DFT results

LaPd2Rh2Hg (space group Imm2, orthorhombic); r²SCAN; volume of the conventional unit cell 220.0 Å³; number of formula units Z 2